Calculations on CsSrHoCl6 [#149] with r2SCAN+rVV10 yield a unit cell volume of 327.6 Å³ and a number of formula units Z of 1. Calculations on CdHgSe2 [#156] with Stillinger-Weber (force field) yield a conventional cell volume of 111.7 Å³ and a number of formula units Z of 1. With HSE06 hybrid DFT, we obtain for BaMgSe2 [#63] a cell volume V of 474.9 Å³, a number of formula units Z of 4 and a volume per atom of 29.68 Å³. Calculations on double perovskite La2ZnTiO6 with r2SCAN+rVV10 yield a unit cell volume of 244.8 Å³ and a number of formula units Z of 2. With MACE-MPA-0 (machine-learned potential), we obtain for Ag2CuNbO4 [#187] a unit cell volume (8 atoms) of 111.0 Å³ and a volume per atom of 13.88 Å³. With LDA+SOC, we obtain for Mg2AuAg [#225] a conventional cell volume (Z = 4) of 267.4 Å³. With r2SCAN meta-GGA, we obtain for SmCo2Ge2 [I4/mmm] a unit-cell volume (Z = 2) of 162.6 Å³. With BLYP, we obtain for PtPdNi2Ge4 [#6] a volume of the conventional unit cell (8 atoms) of 132.2 Å³. Calculations on Zn2AlNS2 [#36] with HSE06 hybrid DFT yield a unit-cell volume (24 atoms) of 390.1 Å³. With PBE+D3(BJ), we obtain for Ga4AsSb3 [Amm2] a conventional cell volume of 442.5 Å³ and a number of atoms in the cell of 16. Calculations on Ir2WO7 [#14] with r2SCAN+rVV10 yield a unit cell volume of 888.0 Å³ and a number of formula units Z of 8. With PET-OMAD-S+D3(BJ) (machine-learned potential), we obtain for ZnCdSSe [#6] a unit cell volume of 181.8 Å³, a number of atoms in the cell of 8 and a volume per atom of 22.72 Å³. Calculations on Rb4Mn3CuF12 [#38] with PBE+U yield a volume of the conventional unit cell (Z = 2) of 622.0 Å³. With r2SCAN meta-GGA, we obtain for Na4CaO3 [#2] a cell volume V of 247.0 Å³ and a number of formula units Z of 2. Calculations on Y2Pt8GaAl [#65] with PET-OMat-S (machine-learned potential) yield a volume of the unit cell of 431.6 Å³, a number of formula units Z of 2 and a volume per atom of 17.98 Å³. With GGA-PBEsol, we obtain for AgSnGaF6 [P312] a unit cell volume of 135.9 Å³ and a number of atoms in the cell of 9.